Calculated properties

Within r2SCAN, strontium ruthenium oxide (Sr3RuO5) in Immm, orthorhombic is found to have a unit-cell volume (Z = 2) of 264.8 Å³. strontium aluminum vanadium oxide (Sr2AlVO6) in Fm-3m, cubic was studied in r2SCAN, where its unit-cell volume (40 atoms) equals 437.4 Å³ and its volume per atom equals 10.93 Å³. Within r2SCAN, intermetallic Co4PdPt5Ni2 in P1, triclinic is found to have a unit-cell volume of 159.9 Å³ and a number of formula units Z of 1. Within r2SCAN, intermetallic RhGa2 in Cmcm, orthorhombic is found to have a unit-cell volume (Z = 12) of 545.0 Å³. tantalum digermanide (TaGe2) in Fddd, orthorhombic was studied in HSE06, where its unit-cell volume equals 387.2 Å³ and its number of atoms in the cell equals 24. Within MACE-MPA-0 (machine-learned potential), GeTiO3 in Pm-3m is found to have a unit-cell volume of 58.85 Å³ and a number of formula units Z of 1. Within r2SCAN, calcium nickel silicide (CaNi4Si2) in P42/mnm, tetragonal is found to have a unit-cell volume (14 atoms) of 184.7 Å³. YBiO2Se in Cmcm, orthorhombic was studied in r2SCAN, where its unit-cell volume equals 359.8 Å³ and its number of atoms in the cell equals 20.